Calculated properties

Task: estimate the r2SCAN result for monoclinic GaMnCuS3 [#8].
Answer: net spin moment 0.00 μB per atom